Calculated properties

claudetite II (As2O3) in P21/c by HSE06 hybrid DFT → calculated band gap 4.5 eV [observed: band gap = 4.0 eV (monoclinic)]
Pd$_2$Pt$_8$In in C2/m by r2SCAN meta-GGA → states at the Fermi level per eV per atom of its element (Pd 4d) 1.24, states at the Fermi level per eV per atom of its element (Pt 5d) 1.28, states at the Fermi level per eV per atom of its element (In 5s) 0.055, states at the Fermi level per eV per atom of its element (In 5p) 0.12